Simulation summary

hexagonal Ni6ZnPb (space group #187); v2-sregTM; electronic DOS in a window of about ±0.2 eV centered on the Fermi energy 0.927 states/eV per atom; spin polarization near EF -59.40 %; largest single-site spin moment (m_max) 0.270 Bohr magnetons
PtCo3Al (space group Imm2), on the lattice of PtCu3Al; HISS; electronic DOS in a window of about ±0.2 eV centered on the Fermi energy 0.250 states/eV per atom; spin polarization near EF -6.56 %; largest single-site spin moment (m_max) 2.479 Bohr magnetons
rhombohedral PdCu2Zn2 (space group #166); WC; electronic DOS in a window of about ±0.2 eV centered on the Fermi energy 0.241 states/eV per atom
LaPdMnGe2 (space group I-4m2); BEEF-vdW; electronic DOS in a window of about ±0.2 eV centered on the Fermi energy 0.448 states/eV per atom; spin polarization near EF -0.63 %; largest single-site spin moment (m_max) 3.585 Bohr magnetons
(100)-oriented tetragonal Zr2WGe2 surface (space group #127), 13.6 Å film; DFT (PBEsol); electronic DOS in a window of about ±0.2 eV centered on the Fermi energy 0.662 states/eV per atom
orthorhombic Ba3La (space group #25); hybrid DFT (HSE06); electronic DOS in a window of about ±0.2 eV centered on the Fermi energy 1.392 states/eV per atom
tetragonal HfScCu (space group #107), on the lattice of HfTiCu; WC; electronic DOS in a window of about ±0.2 eV centered on the Fermi energy 1.250 states/eV per atom; Fermi velocity averaged over the Fermi surface 2.261 10⁵ m/s
tetragonal BaCoPtP2 (space group #119), on the lattice of BaCoNiP2; hybrid DFT (HSE06); electronic DOS in a window of about ±0.2 eV centered on the Fermi energy 0.450 states/eV per atom; spin polarization near EF 5.86 %; largest single-site spin moment (m_max) 1.759 Bohr magnetons
hexagonal HfCuSn (space group #186), +1% uniaxial strain along [1-100]; DFT (LDA); electronic DOS in a window of about ±0.2 eV centered on the Fermi energy 0.391 states/eV per atom
Ga2Al3 (space group R-3m); vdW-DF-C09; electronic DOS in a window of about ±0.2 eV centered on the Fermi energy 0.381 states/eV per atom
tetragonal YCu4Zn2 (space group #139); WC; electronic DOS in a window of about ±0.2 eV centered on the Fermi energy 0.470 states/eV per atom
tetragonal IrPtAg2Al4 (space group #99), +3% uniaxial strain along [100], other dimensions held; DFT (LDA); electronic DOS in a window of about ±0.2 eV centered on the Fermi energy 0.332 states/eV per atom
β-diplatinum silicide; SG4; electronic DOS in a window of about ±0.2 eV centered on the Fermi energy 0.203 states/eV per atom
NiAs-type niobium(II) sulfide; BLYP; electronic DOS in a window of about ±0.2 eV centered on the Fermi energy 0.753 states/eV per atom; Fermi velocity averaged over the Fermi surface 4.865 10⁵ m/s
tetragonal LaAuCuGa2 (space group #129); optB88-vdW; electronic DOS in a window of about ±0.2 eV centered on the Fermi energy 0.608 states/eV per atom
FeSi-type rhodium monogermanide; rMS-RPBEl (remark: doubtful: the average over energy may be far from the value at the Fermi level itself, and can even change the other way); electronic DOS in a window of about ±0.2 eV centered on the Fermi energy 0.251 states/eV per atom
orthorhombic nickel monosilicide (space group #62); optB88-vdW (remark: doubtful); electronic DOS in a window of about ±0.2 eV centered on the Fermi energy 0.259 states/eV per atom
SnSi2 (space group I4/mmm); r2SCAN+SOC; electronic DOS in a window of about ±0.2 eV centered on the Fermi energy 0.438 states/eV per atom; Fermi velocity averaged over the Fermi surface 13.13 10⁵ m/s
orthorhombic ordered Ta0.25Nb0.75 (space group #63); DFT (PBEsol); electronic DOS in a window of about ±0.2 eV centered on the Fermi energy 1.431 states/eV per atom; modulus of rigidity (Hill average) 43.41 GPa; VRH-averaged elastic modulus E 121.0 GPa; VRH Poisson's ratio 0.394; aggregate compressional wave velocity VP 4.774 km/s; polycrystalline transverse sound velocity 1.997 km/s
orthorhombic WRu2VC4 (space group #25); r2SCAN-L; electronic DOS in a window of about ±0.2 eV centered on the Fermi energy 0.216 states/eV per atom
orthorhombic Mo2TaSi3 (space group #38); r2SCAN+SOC; electronic DOS in a window of about ±0.2 eV centered on the Fermi energy 0.462 states/eV per atom
tetragonal Zr2Nb2CN3 (space group #99); BLYP; electronic DOS in a window of about ±0.2 eV centered on the Fermi energy 0.360 states/eV per atom
rhombohedral VN2S6 (space group #146); rev-vdW-DF2; electronic DOS in a window of about ±0.2 eV centered on the Fermi energy 0.433 states/eV per atom
FePd2Al3 (space group P4/mmm); AM05; electronic DOS in a window of about ±0.2 eV centered on the Fermi energy 0.473 states/eV per atom
cubic Zr3TaC (space group #221); DFT (r2SCAN); electronic DOS in a window of about ±0.2 eV centered on the Fermi energy 0.905 states/eV per atom
(0001)-oriented hcp calcium metal surface, 12.8 Å film; DFT (r2SCAN) (remark: doubtful); electronic DOS in a window of about ±0.2 eV centered on the Fermi energy 1.288 states/eV per atom
Ta3Ti3Ir2 (space group R32); HISS; electronic DOS in a window of about ±0.2 eV centered on the Fermi energy 0.506 states/eV per atom
AgCu3 (space group P4/mmm), (110) surface, 11.4 Å film; DFT (LDA) (remark: doubtful); electronic DOS in a window of about ±0.2 eV centered on the Fermi energy 0.357 states/eV per atom
orthorhombic MoAs2 (molybdenum diarsenide) (space group #36), +2% biaxial strain in the (001) plane, other dimensions held; DFT (PBEsol); electronic DOS in a window of about ±0.2 eV centered on the Fermi energy 0.217 states/eV per atom; E(ε) − E(0) 14.90 meV per atom; ⟨σ∥⟩ (tension positive) 6.932 GPa
MgOsO4, slab cut parallel to the (010) plane, about 13 Å thick ({110} on the underlying tetragonal axes), with S for the outermost O; DFT (r2SCAN); electronic DOS in a window of about ±0.2 eV centered on the Fermi energy 0.261 states/eV per atom; spin polarization near EF 43.87 %
tetragonal Ti3ReNi2 (space group #123); hybrid DFT (HSE06); electronic DOS in a window of about ±0.2 eV centered on the Fermi energy 0.704 states/eV per atom; modulus of rigidity (Hill average) 69.48 GPa; VRH-averaged elastic modulus E 186.3 GPa; elastic stiffness coefficient c11 330.1 GPa; elastic stiffness coefficient c12 136.5 GPa; elastic stiffness coefficient c13 135.6 GPa
ZrAuIn, slab cut parallel to the (10-10) plane, about 12 Å thick (on the ordered crystal's own axes); optB88-vdW; electronic DOS in a window of about ±0.2 eV centered on the Fermi energy 0.811 states/eV per atom